crystal	symmetry	functional	result
triclinic SrFeF₆	No. 2	r²SCAN+U	magnetic moment at the Fe site 3.28 μB
tetragonal Ca₅Pd₂Ge	No. 140	r²SCAN	magnetic moment at the Ge site 0.05 μB
monoclinic ZnVAs₂O₇	No. 14	r²SCAN+U	magnetic moment at the V site 0.72 μB
monoclinic Ga₃Pu(BO₃)₄	No. 5	r²SCAN+U	magnetic moment at the Pu site 4.45 μB
hexagonal Co₇Pd	No. 187	r²SCAN	magnetic moment at the Pd site 0.32 μB
PuICl2	Cmcm	r²SCAN+rVV10	magnetic moment at the Pu site 4.80 μB; magnetic moment at the I site -0.04 μB
tetragonal VMn₂Co	No. 123	r²SCAN	magnetic moment at the V site -1.99 μB; magnetic moment at the Mn site 2.92 μB; magnetic moment at the Co site 1.71 μB
orthorhombic Sr₃YbMn₂O₈	No. 38	r²SCAN+U	magnetic moment at the Yb site -0.66 μB
Ca3NiTiO6	R-3c	r²SCAN+U	magnetic moment at the Ni site 1.68 μB; magnetic moment at the O site 0.04 μB
monoclinic Ag₂Pb₂NpO₆	No. 12	r²SCAN+U	magnetic moment at the Np site 0.88 μB
rhombohedral Ac₆ReO₁₂	No. 148	r²SCAN	magnetic moment at the Re site 0.46 μB
trigonal RbV(SO₄)₂	No. 147	r²SCAN+U	magnetic moment at the V site 1.58 μB
orthorhombic NiPt₃	No. 47	r²SCAN	magnetic moment at the Ni site 1.03 μB
cubic LiPuRuRh	No. 216	r²SCAN	magnetic moment at the Li site 0.04 μB; magnetic moment at the Pu site 4.42 μB; magnetic moment at the Ru site -0.76 μB; magnetic moment at the Rh site -0.36 μB
monoclinic MnUSe₄	No. 10	r²SCAN+rVV10	magnetic moment at the Mn site 3.84 μB; magnetic moment at the U site 1.50 μB
monoclinic CaAgNiF₆	No. 15	r²SCAN+U	magnetic moment at the Ag site -0.56 μB; magnetic moment at the Ni site 1.67 μB
FeCo2PtN	P4/mmm	r²SCAN	magnetic moment at the Fe site 2.81 μB; magnetic moment at the Co site 1.61 μB; magnetic moment at the Pt site 0.38 μB; magnetic moment at the N site 0.08 μB
triclinic Li₄ReO₅	No. 2	r²SCAN	magnetic moment at the Re site 0.41 μB
tetragonal MnRh₃Ga₄	No. 123	r²SCAN	magnetic moment at the Mn site 3.27 μB
MnPd2Au	P4/mmm	r²SCAN	magnetic moment at the Mn site 4.24 μB; magnetic moment at the Pd site 0.14 μB; magnetic moment at the Au site 0.04 μB
CsKVCl6	Cm	r²SCAN+U+rVV10	magnetic moment at the V site 0.98 μB
tetragonal ZrMnAs₂	No. 129	r²SCAN	magnetic moment at the Zr site -0.05 μB; magnetic moment at the Mn site 3.47 μB
rhombohedral La₃GdZr₄O₁₄	No. 166	r²SCAN	magnetic moment at the Gd site 6.85 μB
Cs2PaBr5F	I4mm	r²SCAN+rVV10	magnetic moment at the Pa site 0.76 μB